BaPtSi2 (Cmcm, no. 63) | r²SCAN | conventional cell volume 348.5 Å³ | number of formula units Z 4
Cu2InSeS2 (Cc, no. 9) | r²SCAN+D3(BJ)-ATM | cell volume V (Z = 4) 494.0 Å³ | volume per atom 20.58 Å³
NaGd4S5 (R-3m, no. 166) | r²SCAN | unit cell volume (hexagonal axes, Z = 3) 669.0 Å³ | volume per atom 22.30 Å³
Ti2Mo2CN (I-4m2, no. 119) | GGA-PBEsol | unit cell volume (12 atoms) 148.3 Å³ | volume per atom 12.35 Å³
Ta4Mo3 (C2/m) | MACE-MPA-0 (machine-learned potential) | volume of the unit cell 237.9 Å³ | number of atoms in the cell 14
Th2Hg (I4/mcm, no. 140) | r²SCAN | unit cell volume (Z = 4) 355.7 Å³
NaPr2MnTi2O9 (P1, no. 1) | r²SCAN+U | volume of the conventional unit cell 703.8 Å³ | number of atoms in the cell 60
Al5B2As7 (R3m, no. 160) | GGA-PBEsol | volume of the conventional unit cell (hexagonal axes, Z = 3) 852.2 Å³
RhSn2 (I4/mcm, no. 140) | SevenNet-0 (machine-learned potential) | unit-cell volume 244.7 Å³ | number of formula units Z 4 | volume per atom 20.39 Å³
galenobismutite (PbBi2S4) | SCAN (remark: it relaxed far from the starting structure) | unit cell volume (Z = 4) 728.6 Å³
ScTaO4 (scandium tantalate) (I-4m2, no. 119) | GGA-PBEsol | unit cell volume 157.4 Å³ | number of atoms in the cell 12 | volume per atom 13.12 Å³
MoZn (I4/mmm, no. 139) | HSE | volume of the conventional unit cell 238.8 Å³ | number of atoms in the cell 16
Cd6S3Se2Te (P4/mmm, no. 123) | PET-MAD-S 1.6 (machine-learned potential) | cell volume 270.5 Å³ | number of formula units Z 1 | volume per atom 22.54 Å³
Y4AlGe8 (Pmm2, no. 25) | r²SCAN | unit-cell volume 272.7 Å³ | number of formula units Z 1 | volume per atom 20.98 Å³
CsK2I3 (P-3m1, no. 164) | r²SCAN | conventional cell volume 294.2 Å³ | number of atoms in the cell 6 | volume per atom 49.03 Å³
ordered Hf0.25Ti0.75O2 (Cmmm, no. 65) | GGA-PBE | volume of the conventional unit cell (24 atoms) 267.7 Å³
Rb5CuO2S (P4/mmm, no. 123) | r²SCAN+rVV10 | unit cell volume 267.8 Å³ | number of formula units Z 1 | volume per atom 29.75 Å³
Ru2Ni (P4/nmm, no. 129) | r²SCAN | cell volume 75.78 Å³ | number of atoms in the cell 6 | volume per atom 12.63 Å³
Al3Pb (Pm-3m, no. 221) | LAK | unit-cell volume (Z = 1) 85.37 Å³
Pb3SiC6 (R3m, no. 160) | BEEF-vdW | cell volume V (hexagonal axes, Z = 3) 465.9 Å³
AgAl4 (I4/m, no. 87) | SevenNet-0 (machine-learned potential) | cell volume 168.3 Å³ | number of formula units Z 2 | volume per atom 16.83 Å³
LuTaO4 (lutetium tantalate) (P-1, no. 2) | GGA-PBEsol | volume of the unit cell (12 atoms) 139.1 Å³
ordered Ta0.5Nb0.5P (Imm2, no. 44) | PET-OMat-S (machine-learned potential) | volume of the unit cell 128.4 Å³ | number of atoms in the cell 8
β-iron monoboride (Pnma, no. 62) | GGA-PBE | unit cell volume 63.60 Å³ | number of formula units Z 4